ZrSe2S (space group P21/m), at 300 K by r2SCAN+rVV10 → frequency at 50% cumulative lattice thermal conductivity for 100 nm grains 66 cm⁻¹, frequency at 90% cumulative lattice thermal conductivity for 100 nm grains 165 cm⁻¹
zincblende aluminum phosphide, ε_biax = +0.5% in the (110) plane by HSE06 → calculated VBM–CBM gap 2.29 eV; vs observed: unstrained AlP (F-43m): band gap 2.5 eV (0 K)
RbK2AsCl6 (space group R3) by r2SCAN+rVV10 → energy above the convex hull 69 meV/atom, atomization energy per atom 3.06 eV atom⁻¹, calculated density 2.39 g cm⁻³
Na5V2N5 (space group C2/m) by HSE06 → calculated minimum vertical gap between the valence and conduction bands 2.89 eV, calculated band gap including spin-orbit coupling 2.54 eV
CaMg8Al4 (space group C2/m), neutral calcium antisite on the aluminum site (Ca_Al), relative to the pure elements, supercell of 26 atoms by PBEsol → energy of formation 0.86 eV
inverse spinel nickel manganite (space group Imma), 300 K by r2SCAN+U → Λ_median of heat-carrying phonons 82 nm, median heat-carrier speed 3.6 km/s, thermal-conductivity-weighted median phonon lifetime 22 ps
silver tetrachloroaurate (AgAuCl4) (space group C2/c) by r2SCAN+rVV10 → shear modulus G 6.5 GPa, Young's modulus 17.7 GPa, Poisson coefficient 0.35, calculated density 5.15 g cm⁻³, bulk modulus 19.4 GPa, universal anisotropy 2.5
NaCl-type erbium phosphide, electrons by HSE06 → Seebeck coefficient at 300 K and a carrier concentration of 1e+18 cm⁻³ -6 μV/K, Seebeck coefficient at 300 K and a carrier concentration of 1e+19 cm⁻³ -6 μV/K, Seebeck coefficient at 300 K and a carrier concentration of 1e+20 cm⁻³ -7 μV/K, Seebeck coefficient at 300 K and a carrier concentration of 1e+21 cm⁻³ -16 μV/K